Compound & Symmetry & Method & Colour CIELAB (L*) & Colour CIELAB (a*) & Colour CIELAB (b*) & Colour CIELAB (C*) \\
\hline
CuErSb2 & P4/nmm & r2SCAN & 75 & 1 & 0.00 & 1 \\
AlSc3 & P6_3/mmc & r2SCAN & 76 & 5 & 5 & 7 \\
AgNiSb2 & P-3m1 & r2SCAN & 83 & 0.00 & 7 & 7 \\
PdPt4Ti & Cmmm & r2SCAN & 86 & -2 & 2 & 3 \\
AgAl2Au6 & C2/m & r2SCAN & 91 & -1 & 5 & 5 \\
Ge2HfNbNi & C2/m & r2SCAN & 76 & -1 & 2 & 2 \\
Y2Mg3Ga4 & Cmce & r2SCAN & 83 & -1 & 1 & 1 \\
Rh3Zr7 & P6_3mc & r2SCAN & 80 & 0.00 & 5 & 5 \\